At the DFT (r2SCAN) level, SmTl3 (space group Pm-3m) shows a permittivity at 633 nm (ε1) of -18 and a permittivity at 633 nm (ε2) of 21.